First-principles data

crystal & space group & theory & result \\
\hline
La2Be2O5 & C2/c & r²SCAN & shear modulus 82 GPa; Young's modulus 210 GPa \\
monoclinic C6H8ClCuN2 & No. 15 & r2SCAN+rVV10 & shear modulus 7.1 GPa; Young's modulus 18.8 GPa; Poisson ratio 0.33; density 1.93 g/cm³; hydrostatic bulk modulus 15.9 GPa; universal anisotropy index 3.9 \\